Simulation summary

Bi3 Cs4 Na4 Sb1 Tl4 (R3m) | PBEsol+D3(BJ) (remark: doubtful: it includes the strain energy of another functional's geometry) | energy of mixing from CsNaTlBi and CsNaTlSb in the R3m structure: 0.659 meV/atom